Simulation summary

Calculations on V2MoTe6 (C2/m) (-0.75% uniaxial strain along [010]) with rVV10 yield a lowest ω_opt(Γ) (< 0 if imaginary) of 55.60 cm-1.